DFT results

Calculations on AlTaO4 in I41md, no. 109 with r²SCAN shifted to the HSE06 gap yield a refractive index at 589 nm (across c) of 2.05 and a refractive index at 589 nm (along c) of 2.14.

Calculations on clinopyroxene CaCoGe2O6 with r²SCAN+U shifted to the HSE06 gap yield a refractive index at 589 nm (at 15° from c) of 1.85, a refractive index at 589 nm (along b) of 1.87 and a refractive index at 589 nm (at 30° from a) of 1.90.